## calcium cobalt iridium phosphide (CaCoIrP₂) (I-4m2)
r²SCAN results
d_NN(Co–P): 2.32 Å
d_NN(Ir–P): 2.32 Å
d_NN(Ca–P): 3.05 Å

## Sr-Mg-Ga compound Sr₃MgGa₂ (P4/mmm)
r²SCAN results
orbital-resolved DOS at E_F for Sr 4d (eV⁻¹ per Sr atom): 0.55
orbital-resolved DOS at E_F for Ga 4s (eV⁻¹ per Ga atom): 0.024
orbital-resolved DOS at E_F for Ga 4p (eV⁻¹ per Ga atom): 0.72

## Ag₂MgSe₄Si (I-42m), electrons
r2SCAN+SOC results
maximum power factor divided by relaxation time at 300 K: 1.6 ×10¹⁰ W/(m K² s)
maximum power factor divided by relaxation time at 600 K: 4.5 ×10¹⁰ W/(m K² s)
maximum power factor divided by relaxation time at 900 K: 8.0 ×10¹⁰ W/(m K² s)

## Cd₂OS (Cm), holes
r2SCAN+SOC results
remark: The undoped crystal's own electrons and holes change the coefficient by 10 μV/K or more up to 10¹⁸ per cm³ at 600 K and up to 10¹⁹ at 900 K, and the second set's often at heavier doping and lower temperature too. Those values, of which some even have their sign reversed, hang on the gap, and on giving electrons and holes the same relaxation time. r2SCAN usually makes a gap too narrow. HSE06 gives these bands a gap of 1.19 eV
maximum power factor divided by relaxation time at 300 K: 13 ×10¹⁰ W/(m K² s)
maximum power factor divided by relaxation time at 600 K: 25 ×10¹⁰ W/(m K² s)
maximum power factor divided by relaxation time at 900 K: 35 ×10¹⁰ W/(m K² s)